Computed values

MACE-MPA-0 (machine-learned potential) gives Zn5S2Se2Te [R3m] a cell volume (hexagonal axes) of 703.3 Å³ and a number of atoms in the cell of 30.

PET-MAD-S 1.6 (machine-learned potential) gives CdLiRbF6 [P312] a cell volume of 153.8 Å³, a number of formula units Z of 1 and a volume per atom of 17.08 Å³.

DFT (r2SCAN) predicts that AlIn2As3 [P3m1] has a cell volume of 159.1 Å³ and a number of formula units Z of 1.

r2SCAN+rVV10 predicts that ThCu2BaSe4 [Cm] has a cell volume (16 atoms) of 428.3 Å³ and a volume per atom of 26.77 Å³.

PBE0 gives Lu2Al2GaN5 [R-3m] a cell volume (hexagonal axes) of 316.1 Å³ and a number of atoms in the cell of 30.

r2SCAN+rVV10 gives HgNa2SiTe4 [I-42m] a cell volume (16 atoms) of 467.7 Å³ and a volume per atom of 29.23 Å³.

DFT (r2SCAN) gives NaNd2RuO6 [P21/c] a cell volume of 257.8 Å³, a number of formula units Z of 2 and a volume per atom of 12.89 Å³.

DFT (PBEsol) predicts that Mn8WMoV6 [Fmmm] has a cell volume (64 atoms) of 763.7 Å³.

TM predicts that CuNi4La [F-43m] has a cell volume (Z = 4) of 329.6 Å³ and a volume per atom of 13.73 Å³.

MACE-MPA-0 (machine-learned potential) gives SnCu2BaSe4 [Ama2] a cell volume of 875.1 Å³ and a number of atoms in the cell of 32.

MACE-MPA-0 (machine-learned potential) predicts that Li2TaNbO6 [Amm2] has a cell volume of 293.9 Å³, a number of formula units Z of 2 and a volume per atom of 14.69 Å³.

GFN1-xTB (tight binding) predicts that TiO2-II has a cell volume of 109.9 Å³ and a number of formula units Z of 4.

rVV10 gives Zr2S2SeTe [P3m1] a cell volume of 154.2 Å³ and a number of atoms in the cell of 6.

hybrid DFT (HSE06) predicts that Ga2AsN [Cm] has a cell volume (Z = 6) of 389.5 Å³ and a volume per atom of 16.23 Å³.

HSE06+D3 predicts that LiBTe2 [I-42d] has a cell volume of 349.0 Å³, a number of atoms in the cell of 16 and a volume per atom of 21.81 Å³.

DFT (LDA) predicts that CSi5 [C2/m] has a cell volume of 378.7 Å³ and a number of formula units Z of 4.

DFT (PBEsol) gives YCuGa3 [I4mm] a cell volume of 172.4 Å³ and a number of atoms in the cell of 10.

DFT (PBE) gives AuCsSe [Cmcm] a cell volume (Z = 4) of 483.6 Å³.

r2SCAN+rVV10 predicts that Ba5P3 [R-3m] has a cell volume (hexagonal axes, Z = 3) of 1082 Å³.

DFT (PBEsol) gives Mo3Si3C5 [Cm] a cell volume (Z = 2) of 223.9 Å³.

DFT (r2SCAN) predicts that AgRh2Ge [Fm-3m] has a cell volume (Z = 4) of 232.1 Å³ and a volume per atom of 14.50 Å³.

r2SCAN+rVV10 predicts that HfSc2MnSe6 [P2/c] has a cell volume of 472.6 Å³ and a number of formula units Z of 2.

vdW-DF3-opt2 gives Na2Rb [P4/nmm] a cell volume of 314.8 Å³ and a number of atoms in the cell of 6.

SevenNet-0 (machine-learned potential) predicts that CoIr2W [Ama2] has a cell volume of 222.5 Å³ and a number of atoms in the cell of 16.